Calculated properties

Q: What does r2SCAN+rVV10 give for AgGe4Te5 (space group No. 139)?
A: The interband ε2 at 0.5 eV is 49, the interband ε2 at 0.75 eV is 40, the interband ε2 at 1 eV is 49, the interband ε2 at 1.25 eV is 75, the interband ε2 at 1.5 eV is 75 and the interband ε2 at 2 eV is 39.

Q: What does r2SCAN meta-GGA give for Rh2PdSn (space group No. 139)?
A: The interband ε2 at 3 eV is 15 and the interband ε2 at 5 eV is 5.6.

Q: What does r2SCAN meta-GGA give for LaPdIn2 (space group Cmcm)?
A: The interband ε2 at 3 eV is 11 and the interband ε2 at 5 eV is 7.3.

Task: estimate the r2SCAN meta-GGA result for SrPd3Zn2 (space group No. 191).
Answer: interband ε2 at 3 eV 6.9 and interband ε2 at 5 eV 4.6

Q: What does r2SCAN meta-GGA give for SrCu2GaAl2 (space group No. 63)?
A: The interband ε2 at 0.5 eV is 29, the interband ε2 at 0.75 eV is 24, the interband ε2 at 1 eV is 21, the interband ε2 at 1.25 eV is 35, the interband ε2 at 1.5 eV is 35 and the interband ε2 at 2 eV is 29.

Task: estimate the r2SCAN meta-GGA result for LaNiZn2Ga (space group Imm2).
Answer: interband ε2 at 3 eV 9.2 and interband ε2 at 5 eV 6.9

Q: What does r2SCAN meta-GGA give for Sc2PdSe (space group Cmcm)?
A: The interband ε2 at 0.5 eV is 48, the interband ε2 at 0.75 eV is 20, the interband ε2 at 1 eV is 14, the interband ε2 at 1.25 eV is 12, the interband ε2 at 1.5 eV is 11 and the interband ε2 at 2 eV is 9.2.

Task: estimate the r2SCAN+rVV10 result for Ba3Y3ScSe8 (space group No. 166).
Answer: interband ε2 at 0.5 eV 7.0, interband ε2 at 0.75 eV 2.6, interband ε2 at 1 eV 1.4, interband ε2 at 1.25 eV 0.47, interband ε2 at 1.5 eV 0.37 and interband ε2 at 2 eV 0.58

Q: What does r2SCAN meta-GGA give for ZrRh6In5 (space group No. 65)?
A: The interband ε2 at 3 eV is 13 and the interband ε2 at 5 eV is 8.9.

Task: estimate the r2SCAN meta-GGA result for TbAu2Al2 (space group P4/nmm).
Answer: interband ε2 at 0.5 eV 53, interband ε2 at 0.75 eV 30, interband ε2 at 1 eV 25, interband ε2 at 1.25 eV 25, interband ε2 at 1.5 eV 19 and interband ε2 at 2 eV 11

Task: estimate the r2SCAN meta-GGA result for HfZr3Sb2 (space group P-4m2).
Answer: interband ε2 at 0.5 eV 60, interband ε2 at 0.75 eV 32, interband ε2 at 1 eV 27, interband ε2 at 1.25 eV 23, interband ε2 at 1.5 eV 18 and interband ε2 at 2 eV 20

Task: estimate the r2SCAN meta-GGA result for Y2Ni4CuGe3 (space group P-4m2).
Answer: interband ε2 at 0.5 eV 82, interband ε2 at 0.75 eV 38, interband ε2 at 1 eV 27, interband ε2 at 1.25 eV 21, interband ε2 at 1.5 eV 19 and interband ε2 at 2 eV 16

Task: estimate the r2SCAN meta-GGA result for Nb6NiRu5 (space group No. 12).
Answer: interband ε2 at 3 eV 28 and interband ε2 at 5 eV 15

Q: What does r2SCAN+rVV10 give for Ba2PtAu3Sb4 (space group P-4m2)?
A: The interband ε2 at 0.5 eV is 83, the interband ε2 at 0.75 eV is 47, the interband ε2 at 1 eV is 27, the interband ε2 at 1.25 eV is 12, the interband ε2 at 1.5 eV is 10 and the interband ε2 at 2 eV is 15.

Q: What does r2SCAN meta-GGA give for BaCaGa3 (space group No. 63)?
A: The interband ε2 at 3 eV is 9.7 and the interband ε2 at 5 eV is 6.8.

Task: estimate the r2SCAN meta-GGA result for Pt2CuZn8 (space group No. 71).
Answer: interband ε2 at 3 eV 12 and interband ε2 at 5 eV 5.6

Task: estimate the r2SCAN+rVV10 result for Tl6Te3S (space group No. 12).
Answer: interband ε2 at 0.5 eV 1.7, interband ε2 at 0.75 eV 7.2, interband ε2 at 1 eV 7.1, interband ε2 at 1.25 eV 8.9, interband ε2 at 1.5 eV 12 and interband ε2 at 2 eV 19

Task: estimate the r2SCAN meta-GGA result for SrPdGa (space group No. 14).
Answer: interband ε2 at 3 eV 7.6 and interband ε2 at 5 eV 4.2

Task: estimate the r2SCAN meta-GGA result for ZrRu4Zn2Ge (space group No. 123).
Answer: interband ε2 at 3 eV 19 and interband ε2 at 5 eV 11

Q: What does r2SCAN meta-GGA give for TiAuGa2 (space group P4/mmm)?
A: The interband ε2 at 0.5 eV is 30, the interband ε2 at 0.75 eV is 27, the interband ε2 at 1 eV is 22, the interband ε2 at 1.25 eV is 22, the interband ε2 at 1.5 eV is 23 and the interband ε2 at 2 eV is 19.

Task: estimate the r2SCAN+rVV10 result for BaScSb (space group No. 129).
Answer: interband ε2 at 3 eV 9.9 and interband ε2 at 5 eV 7.0

Q: What does r2SCAN meta-GGA give for Ag2Zn2Al3 (space group C2/m)?
A: The interband ε2 at 3 eV is 13 and the interband ε2 at 5 eV is 2.7.

Q: What does r2SCAN meta-GGA give for Sc2VInC (space group No. 123)?
A: The interband ε2 at 3 eV is 15 and the interband ε2 at 5 eV is 8.8.

Task: estimate the r2SCAN meta-GGA result for Co4AlSe8 (space group No. 216).
Answer: interband ε2 at 3 eV 8.2 and interband ε2 at 5 eV 7.0